Compound & Space group & Method & Result \\
\hline
V$_{3}$WSi$_{2}$ & Fmm2 & r²SCAN & average DOS within approximately ±0.2 eV of the Fermi level 0.944 states/eV per atom; direction-averaged Drude plasma frequency 3.524 eV; bulk resistivity × MFP, directional mean 10.84 10⁻¹⁶ Ω m² \\
Ba2GeBi2 & P21/c & r2SCAN+rVV10 shifted to the HSE06 gap & index of refraction at 589 nm approximately perpendicular to the bc-plane 3.45; 589 nm refractive index for polarization 4° off the c-axis 3.48; refractive index n along [010] at λ = 589 nm 3.60 \\